With r2SCAN+rVV10, we obtain for amorphous Si₀.₁₂Sb₀.₁₉Te₀.₂₈Se₀.₄₁ (remark: a learned potential made the glass) a harmonic cV at 500 K of 0.258 J g⁻¹ K⁻¹ and a harmonic cV at 600 K of 0.260 J g⁻¹ K⁻¹.

With r²SCAN, we obtain for tetragonal Mn₂HoSi₂ (space group #139) (remark: 4f moments left out) a fractional change in magnetic moment per fractional change in volume of 1.01 and a bulk modulus under hydrostatic loading of 131 GPa.

Calculations on p-type carriers in rhombohedral Zr₃LaF₁₅ (space group #160) with r2SCAN+SOC (remark: The holes are so heavy that they may hop rather than move in bands, which the calculation assumes) yield a Seebeck coefficient at room temperature and a carrier concentration of 1e+18 cm⁻³ of 758 μV K⁻¹, a Seebeck coefficient at room temperature and a carrier concentration of 1e+19 cm⁻³ of 559 μV K⁻¹, a Seebeck coefficient at room temperature and a carrier concentration of 1e+20 cm⁻³ of 360 μV K⁻¹ and a Seebeck coefficient at room temperature and a carrier concentration of 1e+21 cm⁻³ of 159 μV K⁻¹.

Calculations on cubic Cs₂MnFeC₆N₆ (space group #225) with HSE06 yield a calculated energy band gap of 4.85 eV.

With PBEsol, we obtain for rhombohedral GaRuO₃ (space group #148) a mean atomic volume of 10.2 Å³/atom.

With r²SCAN, we obtain for orthorhombic In₂Y₃Sr (space group #26) an electric field gradient Vzz at Sr of 2.35 ×10²¹ V/m², a Sr-site field-gradient asymmetry parameter of 0.19, an absolute value of the nuclear quadrupole coupling constant of strontium of 17.3 MHz and a highest Sr NQR frequency of 2.88 MHz.

Calculations on monoclinic Bi₃PdCa₃ (space group #12) with r2SCAN+rVV10 yield a DOS at EF with SOC of 0.38 per eV per atom.

Calculations on monoclinic NpSr₂Na₃S₆ (space group #12) with r2SCAN+rVV10 yield a net spin moment of 0.00 μ_B/atom.